First-principles data

[r²SCAN] Cu2AlBS4 [I-4, tetragonal]: compression modulus = 103 GPa
[r²SCAN] ScVN2 [P6_3/mmc, hexagonal]: compression modulus = 272 GPa
[r²SCAN] La4Y5 [I4/mmm, tetragonal]: compression modulus = 30 GPa
[r²SCAN] Ba3Sr2Au2 [C2/m, monoclinic]: compression modulus = 16 GPa